Computed values

Within DD-RSH-CAM, a hydrogen interstitial (H(i)) in In2Se2Te (I41md) is found to have a charge-state transition level (+/−) referenced to the VBM of 1.92 eV and a charge-state transition level (+/−) under the CBM of 0.78 eV.

A chromium-on-tellurium substitution (CrTe) in TeO2 (tellurium dioxide) (C2/c) was studied in DD-RSH-CAM, where its charge-state transition level (+/0) referenced to the VBM equals 0.02 eV, its charge-state transition level (+/0) under the CBM equals 4.66 eV, its charge-state transition level (0/−) referenced to the VBM equals 1.04 eV, its charge-state transition level (0/−) under the CBM equals 3.64 eV, its charge-state transition level (−/3−) referenced to the VBM equals 4.29 eV and its charge-state transition level (−/3−) under the CBM equals 0.39 eV.

Within DFT-HSE06, a fluorine-on-sulfur substitution (FS) in Ge2SSe (P21/m) is found to have a charge-state transition level (+/−) referenced to the VBM of 0.98 eV and a charge-state transition level (+/−) under the CBM of 0.56 eV.

Within DFT-HSE06, Se on Zn's site in ZnAl2Se4 (I-4) (remark: further charges may be stable) is found to have a charge-state transition level (2+/+) referenced to the VBM of 0.26 eV, a charge-state transition level (2+/+) under the CBM of 3.04 eV, a charge-state transition level (+/0) referenced to the VBM of 0.73 eV, a charge-state transition level (+/0) under the CBM of 2.56 eV, a charge-state transition level (0/2−) referenced to the VBM of 2.06 eV and a charge-state transition level (0/2−) under the CBM of 1.24 eV.

Within r²SCAN with HSE06 band edges, a native hydrogen interstitial (H(i)) in H6NaRuY (F-43m) is found to have a charge-state transition level (+/−) referenced to the VBM of 3.28 eV and a charge-state transition level (+/−) under the CBM of 0.67 eV.

A lithium-on-strontium substitution (LiSr) in Bi2O2Se3Sr2 (C2/m) was studied in DD-RSH-CAM, where its charge-state transition level (0/−) referenced to the VBM equals 0.00 eV and its charge-state transition level (0/−) under the CBM equals 1.80 eV.

Within PBE0, a silicon-on-boron substitution adjacent to a hydrogen interstitial (Si(B)–H(i)) in BN (boron nitride) (F-43m) is found to have a charge-state transition level (2+/0) referenced to the VBM of 2.86 eV.

A zirconium-on-lanthanum substitution (ZrLa) in La3O3Sb (C2/m) (site 4i at 0.13 0 0.9) was studied in r²SCAN with HSE06 band edges (remark: further charges may be stable), where its charge-state transition level (+/0) referenced to the VBM equals 0.59 eV, its charge-state transition level (+/0) under the CBM equals 0.71 eV, its charge-state transition level (0/2−) referenced to the VBM equals 0.81 eV, its charge-state transition level (0/2−) under the CBM equals 0.49 eV, its charge-state transition level (2−/3−) referenced to the VBM equals 0.93 eV and its charge-state transition level (2−/3−) under the CBM equals 0.36 eV.

Within DFT-HSE06, an oxygen-on-chlorine antisite (OCl) in ScOCl (scandium oxychloride) (Pmmn) is found to have a charge-state transition level (+/0) referenced to the VBM of 1.32 eV, a charge-state transition level (+/0) under the CBM of 4.68 eV, a charge-state transition level (0/−) referenced to the VBM of 1.71 eV and a charge-state transition level (0/−) under the CBM of 4.29 eV.

A fluorine-on-selenium substitution (FSe) in Ag2Al2SeTe3 (C2) was studied in DFT-HSE06, where its charge-state transition level (+/−) referenced to the VBM equals 1.20 eV and its charge-state transition level (+/−) under the CBM equals 0.87 eV.

A nitrogen-on-oxygen substitution adjacent to a strontium-on-hafnium substitution (NO–SrHf) in baddeleyite-type hafnium oxide was studied in DFT-HSE06, where its charge-state transition level (3+/2+) referenced to the VBM equals 1.05 eV, its charge-state transition level (3+/2+) under the CBM equals 4.63 eV, its charge-state transition level (−/3−) referenced to the VBM equals 2.66 eV and its charge-state transition level (−/3−) under the CBM equals 3.02 eV.

Within DFT-HSE06, a bismuth vacancy (VBi) in Bi2DyIO4 (P4/mmm) (remark: 4f levels left out) is found to have a charge-state transition level (+/0) referenced to the VBM of 0.47 eV, a charge-state transition level (+/0) under the CBM of 1.70 eV, a charge-state transition level (0/3−) referenced to the VBM of 0.58 eV and a charge-state transition level (0/3−) under the CBM of 1.59 eV.

A sulfur-on-oxygen substitution (SO) in Ga2O3 glass (mean over sites) was studied in DFT-HSE06 (remark: this method failed its lab check; a learned potential made the glass), where its charge-state transition level (2+/+) referenced to the VBM equals 2.63 eV, its charge-state transition level (2+/+) under the CBM equals 1.12 eV, its charge-state transition level (+/0) referenced to the VBM equals 1.23 eV, its charge-state transition level (+/0) under the CBM equals 2.52 eV, its charge-state transition level (2+/0) referenced to the VBM equals 1.93 eV and its charge-state transition level (2+/0) under the CBM equals 1.82 eV.

Within DFT-HSE06, Al on Ge's site in AgGaGeS4 (I-4) (remark: further charges may be stable) is found to have a charge-state transition level (0/−) referenced to the VBM of 0.40 eV and a charge-state transition level (0/−) under the CBM of 2.67 eV.

A thallium-on-lead substitution (TlPb) in I4Na2Pb (Cmmm) was studied in DD-RSH-CAM, where its charge-state transition level (+/0) referenced to the VBM equals 1.19 eV, its charge-state transition level (+/0) under the CBM equals 3.21 eV, its charge-state transition level (0/−) referenced to the VBM equals 1.47 eV and its charge-state transition level (0/−) under the CBM equals 2.92 eV.

Within r²SCAN with HSE06 band edges, a native copper interstitial (Cu(i)) in CuS2Y (Pnma) is found to have a charge-state transition level (+/0) referenced to the VBM of 2.61 eV, a charge-state transition level (+/0) under the CBM of 0.06 eV, a charge-state transition level (0/−) referenced to the VBM of 2.66 eV and a charge-state transition level (0/−) under the CBM of 0.01 eV.